PBEsol+DMFT gives Mn2CoGe (space group F-43m) (+0.75% [001] uniaxial strain) a max. long-lived d moment (PM state) of 3.323 μB and a highest instantaneous on-site magnetic moment of the d electrons of 3.526 μB.
PBEsol+DMFT gives Co_{Ni} in β-nickelous oxalate (1-in-4 replacement) (remark: not the ground state) a max. long-lived d moment (PM state) of 2.877 μB and a highest instantaneous on-site magnetic moment of the d electrons of 2.900 μB.